Calculated properties

crystal & space group & method & result \\
\hline
rubidium calcium carbonate fluoride & No. 187 & r²SCAN & volume of the unit cell 104.7 Å³; number of formula units Z 1 \\
K₂BeSi₄ & No. 59 & r²SCAN & volume of the unit cell (Z = 2) 382.2 Å³; volume per atom 27.30 Å³ \\
cobalt triphosphide & No. 204 & GGA-PBE & volume of the unit cell 461.1 Å³; number of atoms in the cell 32 \\
CuCdGaS3 & Cm & HSE06 & volume of the unit cell (Z = 2) 251.8 Å³ \\
rhombohedral antimony & No. 166 & LDA & volume of the unit cell (hexagonal axes, 6 atoms) 175.0 Å³ \\
Cs₃Pb₂F₉ & No. 164 & r²SCAN & volume of the unit cell (Z = 1) 313.2 Å³; volume per atom 22.37 Å³ \\
WSnMo₂S₈ & No. 187 & HSE06+D3(BJ) & volume of the unit cell 212.7 Å³; number of atoms in the cell 12; volume per atom 17.72 Å³ \\
Mo₃W₃Al₈ & No. 38 & PET-MAD-S 1.6 (machine-learned potential) & volume of the unit cell (28 atoms) 426.4 Å³ \\
CdZn₃Se₄ & No. 215 & r²SCAN & volume of the unit cell (8 atoms) 193.4 Å³; volume per atom 24.18 Å³ \\
HfNiGeSi & No. 11 & GGA-PBEsol & volume of the unit cell (8 atoms) 129.7 Å³ \\
Ga₃BP₄ & No. 38 & r²SCAN & volume of the unit cell (Z = 2) 287.7 Å³ \\
Ba₂Li₂CS & No. 187 & GGA-PBEsol & volume of the unit cell (Z = 1) 128.3 Å³ \\